Simulation summary

We ran r²SCAN+rVV10 on a (100) slab of B3 magnesium telluride (outermost layer a half-occupied layer of Mg, subsurface Te) and found that its Mg surface-atom displacement along the outward normal, referenced to the slab center is -2.53 Å.
We ran DFT (r2SCAN) on a (11-20) slab of Zn2SeS in R3m (outermost layer Zn2SeS, subsurface Zn2SeS) and found that its Se surface-atom displacement along the outward normal, referenced to the slab center is 0.28 Å and its S surface-atom displacement along the outward normal, referenced to the slab center is -0.01 Å.